Computed values

r2SCAN run on Li2CaSiO4 [No. 121], at 600 K finished: κ_lat (a axis) = 4.3 W/m·K, κL,b = 4.3 W/m·K, lattice thermal conductivity along the c axis = 2.9 W/m·K
r2SCAN+rVV10 run on K2Sn2Se5 [C2/c], at 300 K finished: κL = 0.65 W/m·K, kL (no isotope scattering) = 0.65 W/m·K, lattice thermal conductivity including grain-boundary scattering (100 nm grains) = 0.54 W/m·K, lattice thermal diffusivity = 0.48 mm²/s, isochoric heat capacity per unit volume = 1.35 MJ/(m³ K), heat-capacity-weighted mean anharmonic linewidth relative to frequency (%) = 4.1
r2SCAN run on La5O2NS4 [No. 12], at 300 K finished: κL = 3.0 W/m·K, kL (no isotope scattering) = 3.0 W/m·K, lattice thermal conductivity including grain-boundary scattering (100 nm grains) = 2.1 W/m·K, lattice thermal diffusivity = 1.8 mm²/s, isochoric heat capacity per unit volume = 1.68 MJ/(m³ K), heat-capacity-weighted mean anharmonic linewidth relative to frequency (%) = 2.2
r2SCAN+U run on NiU3O10 [No. 2], at 600 K finished: κ_lat (a axis) = 2.6 W/m·K, κL,b = 2.8 W/m·K, lattice thermal conductivity along the c axis = 2.3 W/m·K
r2SCAN run on zircon-type TmVO4, at 600 K finished: κL = 3.8 W/m·K, kL (no isotope scattering) = 3.8 W/m·K, lattice thermal conductivity including grain-boundary scattering (100 nm grains) = 3.1 W/m·K, lattice thermal diffusivity = 1.3 mm²/s, isochoric heat capacity per unit volume = 2.94 MJ/(m³ K), heat-capacity-weighted mean anharmonic linewidth relative to frequency (%) = 4.7
r2SCAN run on GdLu3S6 [P21/m], at 600 K finished: κL = 1.7 W/m·K, kL (no isotope scattering) = 1.7 W/m·K, lattice thermal conductivity including grain-boundary scattering (100 nm grains) = 1.4 W/m·K, lattice thermal diffusivity = 0.91 mm²/s, isochoric heat capacity per unit volume = 1.83 MJ/(m³ K), heat-capacity-weighted mean anharmonic linewidth relative to frequency (%) = 3.9
r2SCAN run on CuScS2 [No. 156], at 600 K finished: κL = 2.1 W/m·K, kL (no isotope scattering) = 2.1 W/m·K, lattice thermal conductivity including grain-boundary scattering (100 nm grains) = 1.5 W/m·K, lattice thermal diffusivity = 0.93 mm²/s, isochoric heat capacity per unit volume = 2.23 MJ/(m³ K), heat-capacity-weighted mean anharmonic linewidth relative to frequency (%) = 7.6
r2SCAN run on DyTiO3Cl [C2/m], at 300 K finished: κL = 3.8 W/m·K, kL (no isotope scattering) = 3.8 W/m·K, lattice thermal conductivity including grain-boundary scattering (100 nm grains) = 2.9 W/m·K, lattice thermal diffusivity = 1.7 mm²/s, isochoric heat capacity per unit volume = 2.22 MJ/(m³ K), heat-capacity-weighted mean anharmonic linewidth relative to frequency (%) = 2.7
r2SCAN+U run on MnTi2O5 [C2/c], at 600 K finished: κL = 3.3 W/m·K, kL (no isotope scattering) = 3.3 W/m·K, lattice thermal conductivity including grain-boundary scattering (100 nm grains) = 2.9 W/m·K, lattice thermal diffusivity = 0.94 mm²/s, isochoric heat capacity per unit volume = 3.48 MJ/(m³ K), heat-capacity-weighted mean anharmonic linewidth relative to frequency (%) = 7.0
r2SCAN+U run on clinopyroxene SrMnGe2O6, at 600 K finished: κL = 2.5 W/m·K, kL (no isotope scattering) = 2.5 W/m·K, lattice thermal conductivity including grain-boundary scattering (100 nm grains) = 2.1 W/m·K, lattice thermal diffusivity = 0.86 mm²/s, isochoric heat capacity per unit volume = 2.91 MJ/(m³ K), heat-capacity-weighted mean anharmonic linewidth relative to frequency (%) = 4.3
r2SCAN run on CeTi2O6 [No. 15], at 300 K finished: κ_lat (a axis) = 2.5 W/m·K, κL,b = 2.8 W/m·K, lattice thermal conductivity along the c axis = 4.1 W/m·K
r2SCAN+U run on CuNiAuO4 [Imma], at 300 K (remark: metallic, and in good metals electrons carry most of the heat; the lattice part leaves out scattering by electrons, so may be too high) finished: κL = 7.6 W/m·K, kL (no isotope scattering) = 7.6 W/m·K, lattice thermal conductivity including grain-boundary scattering (100 nm grains) = 4.7 W/m·K, lattice thermal diffusivity = 2.5 mm²/s, isochoric heat capacity per unit volume = 3.04 MJ/(m³ K), heat-capacity-weighted mean anharmonic linewidth relative to frequency (%) = 3.1